r2SCAN meta-GGA predicts that Tl2BaSn2Te4 (space group C2/m, monoclinic) has a conventional cell volume (18 atoms) of 668.0 Å³.

DFT (PBE) predicts that CaMn6P4 (space group P-6m2, hexagonal) has a cell volume (Z = 1) of 140.8 Å³.

r2SCAN meta-GGA gives corundum-type In2O3 a unit-cell volume (hexagonal axes) of 382.6 Å³ and a number of atoms in the cell of 30.

LAK gives RbAgTe (space group P63/mmc) a unit cell volume (Z = 2) of 217.1 Å³.

AM05 predicts that Mn3HgSe2Te2 (space group P3m1, trigonal) (remark: not the ground state) has a conventional cell volume of 229.6 Å³ and a number of formula units Z of 1.

r2SCAN meta-GGA predicts that SrLa3Cu2N4 (space group Amm2, orthorhombic) has a unit-cell volume (20 atoms) of 350.8 Å³.

DFT (PBEsol) gives MgCdCu3Ga (space group P6_3mc, hexagonal) a volume of the unit cell (12 atoms) of 172.4 Å³.

r2SCAN+rVV10 predicts that Ni4LiSb (space group C2/m, monoclinic) has a unit cell volume of 142.7 Å³, a number of formula units Z of 2 and a volume per atom of 11.89 Å³.

RPBE predicts that chalcopyrite AgInS2 (space group I-42d) has a volume of the unit cell (16 atoms) of 422.2 Å³.

r2SCAN+U predicts that CsCrF6 (space group R-3m, rhombohedral) has a unit cell volume (hexagonal axes, 24 atoms) of 420.7 Å³.

HSE06 hybrid DFT predicts that CrAu2 (space group I4/mmm, tetragonal) has a unit cell volume of 103.6 Å³ and a number of atoms in the cell of 6.

r2SCAN+rVV10 predicts that La2GeAs (space group Cmcm, orthorhombic) has a unit-cell volume (16 atoms) of 455.0 Å³.

PET-OMAD-S (machine-learned potential) predicts that Sr3CaF8 (space group Pm-3m) has a volume of the unit cell (12 atoms) of 182.8 Å³ and a volume per atom of 15.23 Å³.

SCAN+rVV10 gives Cu2CdGeS2Se2 (space group Fmm2) a unit cell volume of 673.5 Å³, a number of formula units Z of 4 and a volume per atom of 21.05 Å³.

DFT (PBE) predicts that AuAg3 (space group P6_3/mmc, hexagonal) has a unit cell volume of 143.0 Å³, a number of atoms in the cell of 8 and a volume per atom of 17.88 Å³.

PET-OMat-S+D3(BJ) (machine-learned potential) predicts that SrC2 (space group C2/m) has a cell volume V of 228.0 Å³, a number of formula units Z of 4 and a volume per atom of 19.00 Å³.